When triclinic Ta3Se8Br6 (P-1, triclinic) is calculated with r2SCAN+rVV10, the energy above hull is 0.0 meV/atom, the cohesive energy is 4.04 eV/atom, the states at Fermi level is 0.06 per eV per atom, the unenhanced Sommerfeld coefficient is 2.2 mJ/(mol K²), the density is 5.75 g/cm³ and the formation energy with spin-orbit coupling is -0.774 eV/atom.